First-principles data

1. Ca₅PtAg₄ (P4/mmm, #123): r²SCAN electrons per atom (filled shells, Pt 5d) 9.5, band centre from the Fermi level (filled shells, Pt 5d) -2.85 eV, electrons per atom (filled shells, Ag 4d) 9.9, band centre from the Fermi level (filled shells, Ag 4d) -5.09 eV
2. Y₆Rh₅In (Immm, #71): r²SCAN width of hyperbolic range 0.00 eV, mean interband ε2 from 800 to 2500 nm 26
3. PdCrTe₄ (C2/m, #12): r2SCAN+rVV10 shear modulus 16.2 GPa, Young's modulus 43.4 GPa, Poisson ratio 0.34, density 7.26 g/cm³, hydrostatic bulk modulus 40.7 GPa, universal anisotropy index 1.8
4. Tl₂Y₂PaS₆ (C2/m, #12): r2SCAN+rVV10 electron mass (along b) 1.9 m_e, electron mass (at 12° from a) 2.3 m_e, electron mass (at 12° from the normal to the ab plane) 4.8 m_e